Simulation summary

Formula & Space group & Theory & Result \\
\hline
BeAl$_{3}$ & Pm-3m & DFT (PBEsol) & unit cell volume 57.60 Å³; number of formula units Z 1 \\
CdHgZn2S4 & P3m1 & DFT (PBEsol) & unit cell volume 176.1 Å³; number of atoms in the cell 8 \\
Na$_{5}$P$_{3}$O$_{10}$·6H$_{2}$O & P-1 & r²SCAN+rVV10 & unit cell volume (72 atoms) 731.5 Å³; volume per atom 10.16 Å³ \\
cadmium silicon phosphide chalcopyrite & - & revPBE & unit cell volume 353.4 Å³; number of formula units Z 4 \\
Li8HfO6 & R-3 & r2SCAN meta-GGA & unit cell volume (hexagonal axes) 393.8 Å³; number of atoms in the cell 45 \\
TaMo$_{5}$ & Cmmm & MACE-MPA-0 (machine-learned potential) & unit cell volume (12 atoms) 193.2 Å³ \\
VRuNi & P-6m2 & optB86b-vdW & unit cell volume (Z = 1) 37.36 Å³ \\
Rb2ZnH4 & I4/mmm & DFT (PBEsol) & unit cell volume 218.7 Å³; number of formula units Z 2 \\
pyrochlore lutetium hafnate & Fd-3m & r2SCAN meta-GGA & unit cell volume (Z = 8) 1113 Å³ \\
rock-salt palladium hydride & - & HSE06+D3 & unit cell volume 65.36 Å³; number of formula units Z 4 \\
InGaMgO$_{4}$ & R3m & DFT (PBEsol) & unit cell volume (hexagonal axes, Z = 3) 245.3 Å³ \\
Fe$_{3}$Ag & Pm-3m & MACE-MPA-0 (machine-learned potential) & unit cell volume 53.86 Å³; number of formula units Z 1 \\
Ca$_{3}$Au$_{3}$Al$_{8}$ & C2/m & r2SCAN meta-GGA & unit cell volume (28 atoms) 543.8 Å³ \\
ordered In$_{0.5}$Ga$_{0.25}$Al$_{0.25}$P & P-4m2 & BEEF-vdW & unit cell volume (8 atoms) 189.1 Å³ \\
Cs3K2AuAs2 & R-3m & r²SCAN+rVV10 & unit cell volume (hexagonal axes) 848.4 Å³; number of formula units Z 3; volume per atom 35.35 Å³ \\
rubidium lanthanum tungstate (RbLaW$_{2}$O$_{8}$) & P4/nnc & HSE06 hybrid DFT & unit cell volume (24 atoms) 403.7 Å³ \\
Bi$_{3}$NiO$_{6}$ & P6$_{3}$/mcm & r²SCAN+U+rVV10 & unit cell volume (Z = 2) 320.8 Å³ \\
TiSi$_{3}$C$_{4}$ & R3m & PET-OMat-S (machine-learned potential) & unit cell volume (hexagonal axes) 268.6 Å³; number of atoms in the cell 24 \\
Sc$_{2}$IrNi$_{3}$ & R-3m & HSE06 hybrid DFT & unit cell volume (hexagonal axes, 18 atoms) 255.5 Å³ \\
CeCuGe & P6$_{3}$/mmc & DFT (PBE) & unit cell volume 124.3 Å³; number of formula units Z 2; volume per atom 20.71 Å³ \\
ScGaN$_{2}$ & P3m1 & DFT (PBEsol) & unit cell volume 51.15 Å³; number of formula units Z 1 \\
CuBe$_{4}$CoO$_{6}$ & P6$_{3}$/mmc & r²SCAN+U & unit cell volume 187.2 Å³; number of atoms in the cell 24 \\
La$_{2}$Cu$_{3}$ZnSn$_{4}$ & P-4m2 & MS2 & unit cell volume (Z = 1) 211.6 Å³ \\
CaNi$_{12}$Ge$_{3}$As$_{4}$ & P-6 & DFT (PBEsol) & unit cell volume (Z = 1) 271.8 Å³ \\